First-principles data

When CoTeO (No. 129) is calculated with OFR2, the unit-cell volume is 103.5 Å³ and the number of atoms in the cell is 6.

When Ba5Sn3 (No. 140) is calculated with DFT (r2SCAN), the unit-cell volume (32 atoms) is 1413 Å³ and the volume per atom is 44.15 Å³.

When BN (No. 194) is calculated with PBE+rVV10L, the volume of the unit cell (Z = 2) is 21.68 Å³.

When gamma-Co2SiO4 is calculated with DFT (PBE), the volume of the conventional unit cell (Z = 8) is 542.8 Å³.

When HfTiCrMn3 (No. 166) is calculated with DFT (r2SCAN), the unit cell volume (hexagonal axes) is 530.6 Å³, the number of atoms in the cell is 36 and the volume per atom is 14.74 Å³.

We ran rVV10 on Ta3NbCo4Ge4 (P-43m) and found that its unit cell volume is 191.5 Å³, its number of formula units Z is 1 and its volume per atom is 15.96 Å³.

We ran DFT (PBEsol) on Pd2HfGa (Fm-3m) and found that its conventional cell volume (Z = 4) is 255.0 Å³.

When CdSiP2 (No. 92) is calculated with r2SCAN+rVV10, the volume of the unit cell (16 atoms) is 352.3 Å³.